| formula | space group | functional | result |
|---|---|---|---|
| tetragonal AlPt | No. 123 | HSEsol | volume of the conventional unit cell 28.28 Å³; number of atoms in the cell 2 |
| EuSe2 | Immm | r2SCAN | volume of the conventional unit cell (12 atoms) 330.1 Å³ |
| tetragonal Ta4VCr5 | No. 123 | r2SCAN+rVV10 | volume of the conventional unit cell 140.7 Å³; number of formula units Z 1; volume per atom 14.07 Å³ |
| tetragonal NaPtPS4 | No. 140 | r2SCAN+D3(BJ)-ATM | volume of the conventional unit cell (Z = 4) 642.6 Å³ |
| rhombohedral CdB2HfO6 | No. 148 | PBEsol | volume of the conventional unit cell (hexagonal axes) 324.1 Å³; number of formula units Z 3 |
| Ti3WAl2 | P-3m1 | PET-MAD-S 1.6 (machine-learned potential) | volume of the conventional unit cell (Z = 1) 95.43 Å³; volume per atom 15.90 Å³ |
| orthorhombic Co5Al6 | No. 71 | HSEsol | volume of the conventional unit cell 258.0 Å³; number of atoms in the cell 22 |
| Li2BiGaO4 | P-3m1 | LDA | volume of the conventional unit cell 108.3 Å³; number of formula units Z 1 |